Zn₃BeTe₄ (P4̄3m) by r2SCAN+rVV10 -> constant-volume specific heat capacity at 298 K 0.260 kJ/(kg K)
Ba₃Mg₂Cu₂Sb₄ (P3̄m1) by r2SCAN+rVV10 -> constant-volume specific heat capacity at 298 K 0.247 kJ/(kg K)
La₃YO₆ (R3̄) by r2SCAN meta-GGA -> constant-volume specific heat capacity at 298 K 0.354 kJ/(kg K)
zinc-blende GaN (F-43m) by r2SCAN meta-GGA -> constant-volume specific heat capacity at 298 K 0.417 kJ/(kg K)
Na₂TeO₃ (P2₁/c) by r2SCAN meta-GGA -> constant-volume specific heat capacity at 298 K 0.561 kJ/(kg K)
LiLa₂SbO₆ (P2₁/c) by r2SCAN meta-GGA -> constant-volume specific heat capacity at 298 K 0.396 kJ/(kg K)
CdSnF₆ (R3̄) by r2SCAN meta-GGA -> constant-volume specific heat capacity at 298 K 0.489 kJ/(kg K)
Nb₂Co₂GaBi (I4̄2d) by r2SCAN meta-GGA -> constant-volume specific heat capacity at 298 K 0.238 kJ/(kg K)
BaZnCl₄ (Pnna) by r2SCAN+rVV10 -> constant-volume specific heat capacity at 298 K 0.412 kJ/(kg K)
NaGe₂N₃ (Cmc2₁) by r2SCAN meta-GGA -> constant-volume specific heat capacity at 298 K 0.506 kJ/(kg K)
La₃CdAlS₇ (P6₃) by r2SCAN meta-GGA -> constant-volume specific heat capacity at 298 K 0.352 kJ/(kg K)
Mg₄MnSe₅ (I4̄) by r2SCAN+rVV10 -> constant-volume specific heat capacity at 298 K 0.421 kJ/(kg K)
SrSnSe3 (Pnma) by r2SCAN+rVV10 -> constant-volume specific heat capacity at 298 K 0.272 kJ/(kg K)
Sr4MgSi2N6 (Fddd) by r2SCAN meta-GGA -> constant-volume specific heat capacity at 298 K 0.472 kJ/(kg K)
Ba₄AgCuO₆ (Cmcm) by r2SCAN meta-GGA -> constant-volume specific heat capacity at 298 K 0.321 kJ/(kg K)
half-Heusler LiAlGe by r2SCAN meta-GGA -> constant-volume specific heat capacity at 298 K 0.612 kJ/(kg K)
ZnGaAlS₄ (I4̄) by r2SCAN meta-GGA -> constant-volume specific heat capacity at 298 K 0.523 kJ/(kg K)
CoMnCr₄S₈ (F4̄3m) by r2SCAN meta-GGA -> constant-volume specific heat capacity at 298 K 0.530 kJ/(kg K)
CsKCa₂Sb₂ (P4mm) by r2SCAN+rVV10 -> constant-volume specific heat capacity at 298 K 0.294 kJ/(kg K)
half-Heusler HfRhBi by r2SCAN meta-GGA -> constant-volume specific heat capacity at 298 K 0.147 kJ/(kg K)
Pb₅ZrTi₄O₁₅ (Cmm2) by r2SCAN meta-GGA -> constant-volume specific heat capacity at 298 K 0.325 kJ/(kg K)
ordered Cs₀.₅Li₀.₅Cl (P4/nmm) by r2SCAN+rVV10 -> constant-volume specific heat capacity at 298 K 0.447 kJ/(kg K)
Cs₂RbPaSe₄ (P2/m) by r2SCAN+rVV10 -> constant-volume specific heat capacity at 298 K 0.217 kJ/(kg K)
CaB₂O₂(OH)₄ (C2/c) by r2SCAN meta-GGA -> constant-volume specific heat capacity at 298 K 0.979 kJ/(kg K)
K6CdO4 (P63mc) by r2SCAN meta-GGA -> constant-volume specific heat capacity at 298 K 0.618 kJ/(kg K)
Er(OH)3 (P63/m) by r2SCAN meta-GGA -> constant-volume specific heat capacity at 298 K 0.494 kJ/(kg K)
TlRaIO₆ (P312) by r2SCAN meta-GGA -> constant-volume specific heat capacity at 298 K 0.268 kJ/(kg K)
CaSnO₂S (P4mm) by r2SCAN meta-GGA -> constant-volume specific heat capacity at 298 K 0.462 kJ/(kg K)
KNaTe (Pnma) by r2SCAN+rVV10 -> constant-volume specific heat capacity at 298 K 0.384 kJ/(kg K)
CaAu₂F₈ (I422) by r2SCAN meta-GGA -> constant-volume specific heat capacity at 298 K 0.392 kJ/(kg K)
Sc(H2PO4)3 (R3c) by r2SCAN meta-GGA -> constant-volume specific heat capacity at 298 K 0.887 kJ/(kg K)
ordered Ba₀.₈Ca₀.₂Te (R3̄m) by r2SCAN+rVV10 -> constant-volume specific heat capacity at 298 K 0.200 kJ/(kg K)